Calculated properties

Calculations on Mn3SeS2 [I4/mmm, #139] with HSE06+D3 yield a conventional cell volume of 210.8 Å³, a number of formula units Z of 2 and a volume per atom of 17.57 Å³. Calculations on YbAu4 [I4/m] with r²SCAN+rVV10 yield a conventional cell volume of 186.3 Å³ and a number of formula units Z of 2. With HSE12s, we obtain for InGa2 [R-3m, #166] a conventional cell volume (hexagonal axes) of 210.5 Å³ and a number of atoms in the cell of 9. Calculations on Tl2PtS2 [Pbam, #55] with DFT (r2SCAN) yield a conventional cell volume (Z = 2) of 243.3 Å³. With DFT (r2SCAN), we obtain for SmGaGe [P3m1, #156] a conventional cell volume of 65.22 Å³ and a number of formula units Z of 1. With DFT (r2SCAN), we obtain for Cu4Au2Te [P4/nmm, #129] a conventional cell volume of 218.0 Å³, a number of atoms in the cell of 14 and a volume per atom of 15.57 Å³. With HSE06+D3, we obtain for ordered In0.25Ga0.75N5O14 [I-4, #82] a conventional cell volume of 2125 Å³ and a number of atoms in the cell of 160. With DFT (r2SCAN), we obtain for HfTaN3 [Ibca, #73] a conventional cell volume of 968.8 Å³ and a number of formula units Z of 16. Calculations on Ag2Zr2CrF14 [C2] with PBE+U yield a conventional cell volume (38 atoms) of 590.9 Å³. With HISS, we obtain for VRh [Cmmm] a conventional cell volume (8 atoms) of 104.9 Å³ and a volume per atom of 13.11 Å³. Calculations on FrNa3I4 [Cmmm, #65] with r²SCAN+D3(BJ)-ATM yield a conventional cell volume (Z = 2) of 641.5 Å³. Calculations on NiAgCuIn [Pmmm, #47] with AM05 yield a conventional cell volume (Z = 1) of 57.95 Å³. Calculations on Fe2TaVO8 [Amm2, #38] with DFT (r2SCAN) yield a conventional cell volume (24 atoms) of 297.9 Å³ and a volume per atom of 12.41 Å³. Calculations on Hf2TaN4 [Cmmm, #65] with DFT (PBE) yield a conventional cell volume of 178.9 Å³ and a number of atoms in the cell of 14. Calculations on FePt9Ga2 [P4/mmm] with DFT (r2SCAN) yield a conventional cell volume of 178.1 Å³ and a number of formula units Z of 1. Calculations on GeSb3S6 [Cmc2_1, #36] with r²SCAN+rVV10 yield a conventional cell volume of 948.4 Å³, a number of formula units Z of 4 and a volume per atom of 23.71 Å³. With SevenNet-l3i5 (machine-learned potential), we obtain for BaMgYTaO6 [F-43m, #216] a conventional cell volume (Z = 4) of 524.8 Å³. With DFT (r2SCAN), we obtain for Zr4W3 [P6/mmm, #191] a conventional cell volume (7 atoms) of 137.9 Å³. Calculations on ScInN2 [R-3m, #166] with DFT (PBE) yield a conventional cell volume (hexagonal axes) of 148.6 Å³, a number of formula units Z of 3 and a volume per atom of 12.39 Å³. Calculations on BeCuAgGeSe4 [I-4, #82] with vdW-DF3-opt2 yield a conventional cell volume of 348.7 Å³ and a number of atoms in the cell of 16. With DFT (r2SCAN), we obtain for AuHgGaP2 [I2_12_12_1, #24] a conventional cell volume of 399.4 Å³, a number of atoms in the cell of 20 and a volume per atom of 19.97 Å³. With DFT (r2SCAN), we obtain for HfTa3N6 [P21/m] a conventional cell volume of 217.6 Å³ and a number of atoms in the cell of 20. Calculations on Pt3Cu5 [I-4m2] with BEEF-vdW yield a conventional cell volume of 220.2 Å³ and a number of atoms in the cell of 16. Calculations on m-Ni4B3 with DFT (r2SCAN) yield a conventional cell volume of 233.5 Å³ and a number of atoms in the cell of 28.